Simulation summary

| Formula | Symmetry | System | Functional | Remark | Result | experimental value |
|---|---|---|---|---|---|---|
| C₃H₃F₃NNaO₃S | Pnma, no. 62 | - | r2SCAN+rVV10 | - | phonon contribution to the Helmholtz free energy (T = 50 K) 139 meV per atom; phonon contribution to the Helmholtz free energy (T = 100 K) 136 meV per atom; phonon contribution to the Helmholtz free energy (T = 200 K) 125 meV per atom; phonon contribution to the Helmholtz free energy (T = 298 K) 108 meV per atom; phonon contribution to the Helmholtz free energy (T = 600 K) 28 meV per atom; phonon contribution to the Helmholtz free energy (T = 1000 K) -123 meV per atom | - |
| TlCeCu2Cl8 | Cmmm | - | r2SCAN+U | - | Vzz at the Tl nucleus -7.94 ×10²¹ V/m²; quadrupole asymmetry parameter for thallium 0.08; Vzz at the Cu nucleus -12.5 ×10²¹ V/m²; quadrupole asymmetry parameter for copper 0.01; magnitude of the Cu quadrupole coupling constant 66.7 MHz; max. NQR freq. (Cu) 33.3 MHz | - |
| ε-GaSe (0001) on a WSe₂ (0001) substrate | - | - | r2SCAN+rVV10 with HSE06 band edges | - | Ev(film) - Ev(substrate) -0.354 eV; Ec(film) - Ec(substrate) 0.0112 eV | - |
| Ca (111)/PdCoO₂ (011̄2) | - | - | r2SCAN+rVV10 | - | work per unit area to separate the interface into two free surfaces 2.66 J/m2; shortest interatomic distance across the interface 2.12 Å; V_CPD -1.84 eV | - |
| SnHg2TeSSe | P21 | - | HSE12 | - | computed electronic band gap 1.7 eV | - |
| AlIr₅Mn₂B₂ | P4/mbm, no. 127 | - | r²SCAN | - | largest sphere-integrated spin magnetic moment 4.02 μB; min E(other magnetic orders) − min E(altermagnetic orders) -59 meV per magnetic atom | - |
| Ag₆CaSi₂ | P4/mmm, no. 123 | - | PET-OMAD-S (machine-learned potential) | - | c44 47.18 GPa; νH 0.353; polycrystalline longitudinal sound velocity 4.164 km s⁻¹; transverse wave speed cT in a polycrystalline solid 1.985 km s⁻¹; elastic Debye temperature θD 255.1 K | - |
| Ti₂CrNa₂S₆ | C2/m, no. 12 | - | r2SCAN shifted to the HSE06 gap | - | refractive index n along [010] at λ = 589 nm 2.58; RI at 589 nm (close to the ab-plane normal) 2.50; refractive index at 589 nm in a direction 5° from the a axis 3.27 | - |
| MoTa₂Ti₆ | P3̄, no. 147 | - | r²SCAN | - | L* 81; color coordinate a* 3; color parameter b* 5; CIELAB chroma C* 5 | - |
| InAlS3 | P61 | - | HSE06 | - | ΔHf -0.9 eV atom⁻¹ | - |
| Ga₂InPt | Cmcm, no. 63 | - | r²SCAN | - | V/N 18 Å³/atom | - |
| amorphous Hf0.7Sn0.3O1.71N0.19 on 4H-SiC | - | - | r2SCAN with hybrid band edges | a learned potential made the glass | Ev(semiconductor) - Ev(insulator) 1.653 eV | - |
| Zn3Cd2In2S8 | F222 | -2.4% biaxial strain in the (001) plane | HSE06 | - | lowest q = 0 optical phonon frequency ν_opt (minus sign if imaginary) 42.03 cm⁻¹ | - |
| ZnBa₂Ge₂O₇ | P4̄2₁m, no. 113 | - | HSE06 | - | computed direct gap Eg^dir 5.19 eV; D_calc 5.06 g/cm³; energy relative to competing phases -20 meV per atom | - |
| BN | F4̄3m, no. 216 | - | LDA | - | εs 7 | static permittivity = 6.8 (zincblende, 300 K) |
| LuLi₂KSb₂ | P3̄m1, no. 164 | - | optB88-vdW | - | computed widest band gap in the vicinity of the Fermi level 0.679 eV; computed gap between the highest occupied and lowest unoccupied levels 0.679 eV | - |
| cubic Cr₃B₇O₁₃Br | - | - | r2SCAN+U | - | largest sphere-integrated spin magnetic moment 3.16 μB; mean spin-splitting energy over the uppermost 1 eV of the occupied bands 0.002 eV; mean spin-splitting energy over the first 1 eV of the unoccupied bands 0.00 eV; min E(other magnetic orders) − min E(altermagnetic orders) 5.6 meV per magnetic atom | - |
| CoMnC | P2₁/c, no. 14 | - | r2SCAN+SOC | - | spin magnetization 1.42 T | - |
| Na₂PO₂N | Cmc2₁, no. 36 | - | r²SCAN | - | hole effective mass along the c axis 4.2 mₑ; effective hole mass parallel to b 7.4 mₑ | - |
| PdLa₂ | Pnma, no. 62 | - | r²SCAN | - | ε″ (interband, 0.5 eV) 79; ε″ (interband, 0.75 eV) 46; ε″ (interband, 1 eV) 30; ε″ (interband, 1.25 eV) 33; ε″ (interband, 1.5 eV) 31; ε″ (interband, 2 eV) 17 | - |
| FeOsSrSe₆ | P3̄1m, no. 162 | - | r²SCAN | not the ground state; doubtful: it includes the strain energy of another functional's geometry | ΔHf -0.5 eV atom⁻¹ | - |
| Ni2GeSi | Pmn21 | (001) surface, ending in Si over Ni | r²SCAN | - | WF 4.5 eV | - |
| U₃CaBa₄O₁₂ | C2/m, no. 12 | - | r2SCAN+U | - | electron band mass 4.20 mₑ | - |
| CoPS | Pmn21 | - | HSE06 | without LO-TO splitting | ω_max(Γ) 504 cm⁻¹ | - |
| AgYbFr₂Cl₆ | Fm3̄m, no. 225 | - | HSE06 | - | largest magnitude of the magnetisation integrated over one Yb-centred atomic sphere 0.98 μB | - |
| MnAg₇F₁₂ | P1̄, no. 2 | - | r2SCAN+U | - | D_calc 6.28 g/cm³ | - |
| CsCO | I4/mmm | - | r²SCAN | - | hole effective mass in the ab plane 4.0 mₑ; hole effective mass along the c axis 6.5 mₑ | - |
| BiTeCl | P3m1, no. 156 | - | r2SCAN+rVV10 | - | single-layer strain on separation from the parent crystal 0.0 %; basal spacing of the crystal 6.32 Å; shortest interatomic distance between layers 3.79 Å | - |
| NbPrBa₂O₆ | R3̄, no. 148 | - | r²SCAN | - | barium 5p occupation number per atom 5.9; mean energy of the filled barium 5p states measured from the valence band edge -10.66 eV; praseodymium 5d occupation number per atom 1.4; mean energy of the filled praseodymium 5d states measured from the valence band edge -2.13 eV; niobium 4d occupation number per atom 2.5; mean energy of the filled niobium 4d states measured from the valence band edge -2.97 eV | - |
| rock salt TaC | - | dilute Rh solute | r²SCAN | it replaces Ta; with a chemical potential of -1.38 eV for the replaced atom | solution energy E_sol (elemental solute reference) 2.57 eV | - |
| V₄Ni₄SrBaO₁₆ | I4̄c2, no. 120 | - | r2SCAN+U | - | Vzz at the Ba nucleus -0.71 ×10²¹ V/m²; quadrupole asymmetry parameter for barium 0.00; magnitude of the Ba quadrupole coupling constant 4.03 MHz; max. NQR freq. (Ba) 2.01 MHz; Vzz at the Sr nucleus -1.79 ×10²¹ V/m²; quadrupole asymmetry parameter for strontium 0.00 | - |
| Pd5B2 | C2/c | (110) surface, ending in PdB over Pd and, on the other side, ending in 2 Pd over PdB | r²SCAN | - | surface energy averaged over both terminations 1.72 J/m2; isotropic part of the mean tensile surface stress 1.1 N/m | - |